Calculated properties

Crystal; Space group; Case; Theory; Calculated surface gap [eV]
Cs3Cr2Cl9 (0001) surface; P63/mmc; top layer Cs, then 3 Cl; r2SCAN+U+rVV10; 2.85
La3CuO6; P2/m; (012) surface, ending in O over O and LaO; r2SCAN; 0.68
Cu2HgSiSe4; Pmn21; (010) surface, ending in 2 Se over 2 Cu; r2SCAN; 0.30
2H-BaNiO3 (11-20) surface; P63/mmc; top layer O, then BaNiO; r2SCAN+U; 1.30
hexagonal antiperovskite Ba3SbN; P63/mmc; (11-20) surface, ending in Ba over BaSbN; r2SCAN+rVV10; 0.28
PbZr3O7 (100) surface; P21/m; top layer O, then ZrO; r2SCAN; 3.31
As2Te2S; R-3m; (0001) surface, ending in Te over As; r2SCAN+rVV10; 0.76
scheelite CaWO4 (101) surface; -; top layer CaO, then O; r2SCAN; 4.60
Tl2HfSe3 (10-1) surface; P21/m; top layer Tl, then Se; r2SCAN+rVV10; 0.74
Zn2GeAs4; Pnma; (001) surface, ending in 2 As over 2 Zn; r2SCAN; 0.64
BiNiO3 (121) surface; P21/m; top layer 3 O, then O; r2SCAN+U; 0.81
rhombohedral GdOF (10-11) surface; -; top layer F, then Gd; r2SCAN; 4.68
chalcopyrite ZnSiAs2 (001) surface; -; top layer a half-occupied layer of As, then ZnSi; r2SCAN; 0.79
X1-La2SiO5 (10-1) surface; -; top layer O, then O and La; r2SCAN; 4.37
K2VO2F3; Pnma; (001) surface, ending in K over F; r2SCAN; 3.41
CaPbO3; Pnma; (100) surface, ending in 2 O over CaO; r2SCAN; 0.88
CsCl-type SrS (111) surface; -; top layer a half-occupied layer of S, then Sr; r2SCAN; 2.21
Ba2Sc2O5 (110) surface; Pbam; top layer O, then BaSc; r2SCAN; 3.14